First-principles data

DFT-r2SCAN predicts that Sr3Sn2N2 (space group I4/mmm) has a wavelength (dip in reflectance) of 590 nm and a reflectance (dip in reflectance) of 28 %.

DFT-r2SCAN gives Ta2AuAl (space group Pmmm) a wavelength (dip in reflectance) of 530 nm and a reflectance (dip in reflectance) of 50 %.

DFT-r2SCAN predicts that SrMg5Ni2 (space group Immm) has a wavelength (dip in reflectance) of 660 nm and a reflectance (dip in reflectance) of 61 %.

DFT-r2SCAN predicts that CaNi3Ga2 (space group P6/mmm) has a wavelength (dip in reflectance) of 400 nm and a reflectance (dip in reflectance) of 34 %.